Computed values

| compound | symmetry | theory | remark | ΔE_f [eV/atom] |
|---|---|---|---|---|
| Sr2Mg4AlSn3 | P-4m2 | r2SCAN | - | -0.42 |
| KScPo2 | P63/mmc | r2SCAN | - | -1.22 |
| Y2MgSe3 | I4/mmm | r2SCAN | - | -1.80 |
| Mg4La4Zn3CdIn4 | P-43m | optB86b-vdW | doubtful: it includes the strain energy of another functional's geometry | -0.36 |